Q: What does MACE-MPA-0 (machine-learned potential) give for a Zr dopant on a Ti site (next to 8 Fe) in Fe3NiTi4 in Pmmm (1 out of 16)?
A: The ΔE_sub is 0.67 eV.

Task: estimate the HSE result for a Cl dopant on a Br site in cubic Br3CsYb in Pm-3m (1 out of 24).
Answer: ΔE_sub -0.37 eV

Task: estimate the optB88-vdW result for S substituting for O in SrAgO2 in P4/mmm (1 in 16) (remark: doubtful: it includes the strain energy of another functional's geometry).
Answer: ΔE_sub 2.19 eV

Task: estimate the rVV10 result for a Ti dopant on a Sn site (site 1 of 2) in S2Sn in R-3m (1 out of 12).
Answer: ΔE_sub -2.12 eV

Task: estimate the GGA-PBEsol result for a P dopant on a Se site in a sheet of PtS4Se2Ta2 (1 out of 10).
Answer: ΔE_sub 1.04 eV

Task: estimate the HSE result for an Y dopant on a Hf site in CrHfSi in Pnma (1 out of 8).
Answer: ΔE_sub 1.10 eV

Q: What does r²SCAN give for Ni substituting for Ir (next to 10 Ir and 2 Ti) in TiIr7 in Fm-3m (1 in 28)?
A: The ΔE_sub is 0.30 eV.

Q: What does GGA-PBEsol give for a Mo dopant on a Ta site in K2NbO6Ta in Cm (1 out of 4)?
A: The ΔE_sub is 3.47 eV.

Task: estimate the HSE result for an As dopant on a P site (next to 3 Al and 1 Ga) in AlGa2PSb2 in P1 (1 out of 6) (remark: doubtful: it includes the strain energy of another functional's geometry).
Answer: ΔE_sub -0.06 eV

Task: estimate the r²SCAN result for a Ti dopant on a Ta site (next to 7 Mo and 7 Ta) in Mo2Ta3 in R-3m (1 out of 21).
Answer: ΔE_sub 0.19 eV

Q: What does r²SCAN give for Ir substituting for Pt (6-fold site) in LaPt4Ni in P-31m (1 in 24)?
A: The ΔE_sub is 0.97 eV.

Q: What does r²SCAN give for a Cd dopant on an Au site in AuGa2Pd2 in P4/mbm (1 out of 6)?
A: The ΔE_sub is -0.20 eV.